DFT results

* ScAu4 (I4/m): r²SCAN unit-cell volume (Z = 2) 177.0 Å³
* CrFe6Ge6 (P6/mmm): PET-OMat-S (machine-learned potential) unit-cell volume 174.1 Å³, number of formula units Z 1